Simulation summary

Compound; Symmetry; Functional; Remark; Bulk over shear modulus; Longitudinal sound speed [km/s]; Transverse sound speed [km/s]; Mean sound speed [km/s]; Debye temperature [K]; Minimum lattice thermal conductivity [W/(m K)]
TaNb3Mn8; P1; DFT-r2SCAN; metallic, and in good metals electrons carry most of the heat; 0.99; 5.14; 3.37; 3.70; 451; 1.1